r2SCAN gives MgZrPd2Al2 (P-3m1) a 11 component of the elastic stiffness tensor in Voigt notation of 220 GPa, a 12 component of the elastic stiffness tensor in Voigt notation of 107 GPa, a 13 component of the elastic stiffness tensor in Voigt notation of 72.2 GPa, a 33 component of the elastic stiffness tensor in Voigt notation of 158 GPa, a 44 component of the elastic stiffness tensor in Voigt notation of 37.9 GPa and a 14 component of the elastic stiffness tensor in Voigt notation of -5.6 GPa.
HSE06 + spin-orbit coupling gives valence-band holes in ordered MgSnAs$_{0.5}$P$_{1.5}$ (C2, monoclinic) a Seebeck coefficient at 900 K and a carrier concentration of 1e+18 cm⁻³ of 699 μV/K, a Seebeck coefficient at 900 K and a carrier concentration of 1e+19 cm⁻³ of 502 μV/K, a Seebeck coefficient at 900 K and a carrier concentration of 1e+20 cm⁻³ of 310 μV/K and a Seebeck coefficient at 900 K and a carrier concentration of 1e+21 cm⁻³ of 143 μV/K.
r²SCAN+rVV10 gives ZnGeAs$_2$(110) on top of TbNiSb(110) a work of separation of 1.46 J/m², a shortest nearest-neighbor distance across the interface of 2.41 angstrom and an interfacial dipole shift of 1.07 eV.
SOGGA gives ordered In$_{0.8}$Al$_{0.2}$As$_{0.4}$Sb$_{0.6}$ (Imm2, orthorhombic) a calculated electronic band gap of 0.00 eV.
r2SCAN predicts that Ir2P (Fm-3m) has a color coordinate L* of 65, a redness (a*) of -1, a CIE 1976 b* coordinate of -13 and a C* of 13.
r2SCAN predicts that TaPd$_6$Sb (P4/mmm, tetragonal) has a 11 component of the elastic stiffness tensor in Voigt notation of 253 GPa, a 12 component of the elastic stiffness tensor in Voigt notation of 153 GPa, a 13 component of the elastic stiffness tensor in Voigt notation of 143 GPa, a 33 component of the elastic stiffness tensor in Voigt notation of 231 GPa, a 44 component of the elastic stiffness tensor in Voigt notation of 49.2 GPa and a 66 component of the elastic stiffness tensor in Voigt notation of 97.5 GPa.
r2SCAN gives amorphous Al59Si34La7 oxide (remark: a learned potential made the glass) a formation energy per atom (ΔE$_f$) of -3.091 eV per atom.
r2SCAN predicts that MnAl$_2$Si (P6$_3$/mmc, hexagonal) has an intensity reflection coefficient at 450 nm of 41 %, an intensity reflection coefficient at 550 nm of 37 %, an intensity reflection coefficient at 633 nm of 37 % and an intensity reflection coefficient at 650 nm of 37 %.
r2SCAN predicts that BeAs$_2$ (P2$_1$/c, monoclinic) has an energy separation between the two highest valence bands of 0.00 eV.
r²SCAN+rVV10 predicts that HgSnS (P3m1, trigonal) has an incompressibility of 20 GPa.
r²SCAN+U gives CuCoCrF$_6$ (P$\bar{3}$1c, trigonal) an EFG tensor eigenvalue V$_{zz}$ for Cu of -0.33 ×10²¹ V/m², a η of the EFG at Cu of 0.00, a size of the Cu NMR quadrupolar coupling C$_Q$ of 1.78 MHz, a position of the highest-frequency peak in the copper NQR spectrum of 0.889 MHz, an EFG tensor eigenvalue V$_{zz}$ for Co of 9.38 ×10²¹ V/m² and a η of the EFG at Co of 0.00.
r²SCAN+rVV10 predicts that C$_{13}$H$_9$AuCl$_3$N (P$\bar{1}$, triclinic) has an enthalpy of formation of -0.08 eV per atom.
r²SCAN+rVV10 shifted to the HSE06 gap gives Sn2OF2 (C2/m) a refractive index for 589 nm light polarised at an angle of 22° to the a-axis of 2.13, a refractive index along the b axis at 589 nm of 2.19 and a n(589 nm) at 29° from c of 2.39.
r²SCAN+rVV10 gives C16H8S4Se4 (P-1) a shear modulus μ of 6.1 GPa, an elastic modulus of 15.6 GPa, a ν of 0.28, a D$_{calc}$ of 2.29 g/cc, a K of 10.2 GPa and an A$_U$ of 2.5.
r²SCAN+rVV10 gives Y$_2$AuIn (Fm$\bar{3}$m, cubic) a D$_{calc}$ of 8.25 g/cc, a decomposition energy ΔE$_d$ (compound minus competing phases) of 70 meV/atom, a cohesive energy E$_c$ of 4.51 eV per atom and a total DOS at the Fermi energy of 0.51 per eV per atom.
WC gives CaSn$_2$Te$_3$ (10$\bar{1}$0) (P$\bar{3}$m1, trigonal) (15.4 Å film) a calculated electronic band gap of 0.71 eV.
HSE06 gives a magnesium–lanthanum defect pair ($\mathrm{Mg_{Hf}}$–$\mathrm{La_{Zr}}$) in ordered Hf$_{0.5}$Zr$_{0.5}$O$_2$ (Pc, monoclinic) (an ordered alloy) a pair binding energy (Fermi energy at mid-gap, positive if bound) of -0.19 eV and a pair binding energy (Fermi energy at the conduction band edge, positive if bound) of -0.19 eV.
r²SCAN+rVV10 gives AsBrCa2 (C2/c, #15) an average volume per atom of 27.4 Å^3/atom.
HSE06 + spin-orbit coupling predicts that valence-band holes in Cs$_2$Zn$_3$S$_4$ (Ibam, orthorhombic) has a Seebeck coefficient at 600 K and a carrier concentration of 1e+18 cm⁻³ of 722 μV/K, a Seebeck coefficient at 600 K and a carrier concentration of 1e+19 cm⁻³ of 524 μV/K, a Seebeck coefficient at 600 K and a carrier concentration of 1e+20 cm⁻³ of 330 μV/K and a Seebeck coefficient at 600 K and a carrier concentration of 1e+21 cm⁻³ of 156 μV/K.
HSE06 gives Mn2Rb2Se6U (C2/m, #12) a calculated E$_g$ (one spin channel) of 3.01 eV.
HSE06 gives O vacancy in Sr2MgWO6 (I4/m) (site 8h at 0.22 0.29 0) (remark: further charges may be stable) an E(2+/1+) - E$_{VBM}$ of 3.53 eV, an E$_{CBM}$ - E(2+/1+) of 0.93 eV, an E(1+/0) - E$_{VBM}$ of 3.88 eV and an E$_{CBM}$ - E(1+/0) of 0.58 eV.
r2SCAN gives Sr2NbO4 (I4/mmm) a wavenumber of the lowest-lying optical phonon at the Brillouin zone centre (negative if imaginary) of 93.62 1/cm.
r2SCAN gives MnCo$_2$Sn$_3$ (Cmmm, orthorhombic) (-1% biaxial strain in the (100) plane) (remark: without LO-TO splitting) a top zone-centre optical mode of 263 1/cm.
r²SCAN+rVV10 with HSE06 band edges gives P4/nmm LaOBr(001) on P63/mmc InSe(0001) a VBO (LaOBr relative to InSe) of -1.97 eV and a CBO (LaOBr relative to InSe) of 1.93 eV.
PET-OMAD-S (machine-learned potential) predicts that In$_2$Al$_5$As$_6$Bi (R3m, rhombohedral) has an incompressibility of 58 GPa.
r2SCAN predicts that copper(I) sulfide (Cu$_2$S) (Imm2, orthorhombic) has a Cu 3d contribution to N(E$_F$) in states per eV per Cu atom of 0.003 and a S 3p contribution to N(E$_F$) in states per eV per S atom of 0.006.
r2SCAN predicts that Ba$_2$PdO$_3$ (Immm, orthorhombic) has a bulk-to-shear modulus ratio of 2.05, a longitudinal wave speed c$_L$ of 4.85 km s⁻¹, a S-wave velocity V$_S$ of 2.63 km s⁻¹, a v$_m$ of 2.94 km s⁻¹, a characteristic Debye temperature Θ of 337 K and a minimum lattice contribution to the thermal conductivity of 0.83 W/mK.
r²SCAN+rVV10 shifted to the HSE06 gap gives Rb2TiSe3 (Cmcm) a zero-frequency electronic refractive index of 2.39, an ε$_{inf}$ of 5.70, an optical constant n at 589 nm of 2.34, a birefringence in the long-wavelength limit of 0.439, an optical anisotropy Δn (589 nm) of 0.461 and a threshold energy for direct absorption of 1 per micrometer of 1.66 eV.
r2SCAN gives MgIn$_5$ (P4/mmm, tetragonal) a spectral width of the hyperbolic regime of 0.00 eV and a mean imaginary dielectric constant ε₂ due to interband transitions at wavelengths of 800 to 2500 nm of 82.
r²SCAN+U and HSE06 predicts that Bi$_2$MnInO$_6$ (P1, triclinic) has a max. thickness-shear k² of 26.5 %, a highest e$_{31}$,f under substrate clamping of 3.22 C/m2 and a maximum harvesting FOM (e$_{31}$,f)²/(ε_0ε_r) of 18.1 GPa.
r2SCAN predicts that AcPd$_3$Au$_2$ (P6/mmm, hexagonal) has an electronic density of states at the Fermi level N(E$_F$) of 0.36 per eV per atom.
HSE06 predicts that a random substitutional alloy of CuGaTe$_{0.208}$S$_{1.792}$ (I$\bar{4}$2d, tetragonal) has a calculated electronic band gap of 1.94 eV.